First-principles data

r2SCAN predicts that MnNi14Al in P4/mmm has a Bader partial charge averaged over Mn sites of 0.69 e, a Bader partial charge averaged over Ni sites of -0.20 e and a Bader partial charge averaged over Al sites of 2.04 e. r2SCAN gives Ba3CaGa4 in C2/m a Bader partial charge averaged over Ba sites of 1.16 e, a Bader partial charge averaged over Ca sites of 1.19 e and a Bader partial charge averaged over Ga sites of -1.17 e.